PBEsol predicts that orthorhombic WTiO₄ in Pnc2, no. 30 has a cell volume V of 128.6 Å³ and a number of formula units Z of 2.
MACE-MPA-0 (machine-learned potential) predicts that YAgSeTe in C2/m has a cell volume V (Z = 4) of 444.3 Å³.
r2SCAN+rVV10 gives Ba2SnO4 in Pbam a cell volume V of 232.9 Å³ and a number of atoms in the cell of 14.
HSE06 predicts that cubic Ag₃Ga in Pm-3m, no. 221 has a cell volume V (4 atoms) of 69.16 Å³.
r2SCAN+D3(BJ) gives trigonal Sc₂CF₂ in P-3m1, no. 164 a cell volume V (Z = 1) of 60.84 Å³.
rVV10 predicts that sulvanite Cu₃VS₄ has a cell volume V (Z = 1) of 159.1 Å³.
CHGNet 0.3.0 (machine-learned potential) predicts that tetragonal ordered Ga₀.₅Al₀.₅Sb in P-4m2, no. 115 has a cell volume V (4 atoms) of 119.3 Å³.
CHGNet 0.3.0 (machine-learned potential) gives B2 ErZn in Pm-3m a cell volume V of 44.21 Å³, a number of atoms in the cell of 2 and a volume per atom of 22.10 Å³.
PBEsol gives monoclinic Sc₂HfTiIr₃ in Cm, no. 8 a cell volume V of 250.6 Å³ and a number of formula units Z of 2.
HSE06 predicts that monoclinic bismuth manganite in C2/c, no. 15 has a cell volume V (40 atoms) of 490.8 Å³ and a volume per atom of 12.27 Å³.
HSE03 gives orthorhombic In₄NAs₃ in Amm2, no. 38 a cell volume V of 397.9 Å³, a number of formula units Z of 2 and a volume per atom of 24.87 Å³.
LDA predicts that tetragonal V₁₃Co₃ in P4/mmm, no. 123 has a cell volume V of 191.4 Å³ and a number of formula units Z of 1.
GFN1-xTB (tight binding) predicts that tetragonal ordered Sn₀.₅Ge₀.₂₅Si₀.₂₅ in P-4m2, no. 115 has a cell volume V (4 atoms) of 111.7 Å³ and a volume per atom of 27.93 Å³.
EAM (force field) gives MoWCo4 in F-43m a cell volume V of 309.2 Å³ and a number of formula units Z of 4.
r2SCAN+rVV10 predicts that tetragonal LiAcCl₄ in I4₁/a, no. 88 has a cell volume V (Z = 4) of 621.4 Å³ and a volume per atom of 25.89 Å³.
r²SCAN gives tetragonal Pt₂CuSn in I4/mmm, no. 139 a cell volume V of 124.0 Å³ and a number of formula units Z of 2.
PBEsol predicts that monoclinic V₂MoO₈ in C2/m, no. 12 has a cell volume V (22 atoms) of 273.3 Å³.
revTPSS predicts that V5Ge3 in I4/mcm has a cell volume V of 429.8 Å³ and a number of atoms in the cell of 32.
PBEsol predicts that orthorhombic Pb₂SbTaO₆ in Amm2, no. 38 has a cell volume V (20 atoms) of 307.5 Å³ and a volume per atom of 15.38 Å³.
HSE06 predicts that tetragonal bismuth oxyselenide in I4/mmm, no. 139 has a cell volume V (Z = 2) of 183.9 Å³.
r²SCAN predicts that trigonal NaSr₁₇Cu₁₈P₁₈ in P-3m1, no. 164 has a cell volume V of 1112 Å³ and a number of formula units Z of 1.
Stillinger-Weber (force field) gives wurtzite cadmium telluride a cell volume V of 135.9 Å³ and a number of formula units Z of 2.
PET-OMat-S (machine-learned potential) gives rhombohedral barium titanate in R3m, no. 160 a cell volume V (hexagonal axes) of 203.4 Å³ and a number of atoms in the cell of 15.
r²SCAN predicts that monoclinic ordered RuNiSn₀.₅Ge₀.₅Si in Pm, no. 6 has a cell volume V (8 atoms) of 114.9 Å³.